{"compound": "amorphous Sb25Ag7Se68", "method": "r2SCAN+rVV10", "remark": "a learned potential made the glass", "lattice vibrational entropy at 300 K [k_B per atom]": 5.47, "ZPE [meV atom⁻¹]": 21.7}
{"compound": "Al4PdIrY2", "space_group": "Amm2", "method": "DFT (r2SCAN)", "E_above_hull [meV atom⁻¹]": 28, "E_coh per atom [eV atom⁻¹]": 5.11, "electronic DOS g(E_F) [per eV per atom]": 0.58, "γ_band [mJ/(mol K²)]": 10.88, "ρ_calc [g cm⁻³]": 6.37, "E_form (SOC) [eV atom⁻¹]": -0.882}